First-principles data

HSE06 run on TiVO4 in Pnc2, neutral O vacancy (next to 1 Ti and 2 V), 24-atom cell finished: DOS near EF (about ±0.4 eV) = 0.010 states/eV per atom, total spin magnetic moment of the cell = 6 Bohr magnetons, largest atomic spin magnetic moment = 1.521 Bohr magnetons
rev-vdW-DF2 run on intermetallic ScHfCoZn in P4mm finished: DOS near EF (about ±0.4 eV) = 0.773 states/eV per atom, degree of spin polarisation around EF = -3.35 %
r2SCAN run on intermetallic ZrCu2Ga in Fm-3m finished: DOS near EF (about ±0.4 eV) = 0.284 states/eV per atom
SCAN+rVV10 run on MoSe2F in R-3m (remark: doubtful: the cell's symmetry or starting geometry may have kept it from a lower structure) finished: DOS near EF (about ±0.4 eV) = 0.508 states/eV per atom
r2SCAN run on CuPTe3 in P42/mnm, (001) plane strained biaxially by -2.25%, remaining dimensions unchanged finished: DOS near EF (about ±0.4 eV) = 0.424 states/eV per atom, energy relative to the unstrained structure = 9.272 meV per atom, average in-plane normal stress (+ tensile, − compressive) = -2.479 GPa
PBEsol run on Y3GeTe2 in C2/m, P dopant on a Te site (P_{Te}) (site 1 of 3), sublattice concentration 1/12 finished: DOS near EF (about ±0.4 eV) = 0.293 states/eV per atom
rVV10 run on titanium niobium tungsten selenide TiNb2WSe8 in Pmm2 finished: DOS near EF (about ±0.4 eV) = 0.533 states/eV per atom, degree of spin polarisation around EF = 11.00 %, largest atomic spin magnetic moment = 0.428 Bohr magnetons
r2SCAN run on niobium selenide NbSe2 in P63/mmc finished: DOS near EF (about ±0.4 eV) = 0.605 states/eV per atom